With LAK, we obtain for chalcopyrite CGSe a unit-cell volume of 367.8 Å³ and a number of atoms in the cell of 16.
With r2SCAN, we obtain for B-Ta2O5 (C2/c) a unit-cell volume (Z = 4) of 336.8 Å³.
With r2SCAN, we obtain for InCa10Li (I4/mmm, #139) a unit-cell volume (Z = 2) of 921.8 Å³.
With PBE, we obtain for SiAs2O5 (P21212) a unit-cell volume of 323.7 Å³ and a number of atoms in the cell of 16.
Calculations on ZnCa2N2 (I4/mmm, #139) with HSE06 yield a unit-cell volume of 160.6 Å³ and a number of formula units Z of 2.
Calculations on beta-indium(II) selenide (P6_3/mmc, #194) with rev-vdW-DF2 yield a unit-cell volume of 240.8 Å³ and a number of formula units Z of 4.
Calculations on Pt2Nb2GeSi (Pmc2_1, #26) with r2SCAN yield a unit-cell volume (12 atoms) of 187.5 Å³.
Calculations on AgCuTi4 (P4/mmm, #123) with PBEsol yield a unit-cell volume (6 atoms) of 94.29 Å³.
With HSEsol, we obtain for Na2CuP (Cmcm) a unit-cell volume (Z = 4) of 308.0 Å³.
With HSE06, we obtain for gold monoselenide (C2/m, #12) a unit-cell volume of 224.4 Å³ and a number of formula units Z of 4.
Calculations on Mg5Se3Te2 (Imm2, #44) with PBEsol yield a unit-cell volume of 576.2 Å³, a number of formula units Z of 2 and a volume per atom of 28.81 Å³.
With LDA, we obtain for NbTaBa2O6 (Fm-3m, #225) a unit-cell volume of 527.2 Å³ and a number of atoms in the cell of 40.
With r2SCAN, we obtain for BeMg3S4 (R3m, #160) a unit-cell volume (hexagonal axes, 24 atoms) of 415.2 Å³.
Calculations on GaIn5P6 (P3m1, #156) with PBEsol yield a unit-cell volume of 294.1 Å³ and a number of formula units Z of 1.
With HSEsol, we obtain for Nb3As (Pm-3n) a unit-cell volume (8 atoms) of 129.9 Å³.
With HSE06+D3, we obtain for HfSe2IBr (C2, #5) a unit-cell volume (Z = 4) of 564.2 Å³.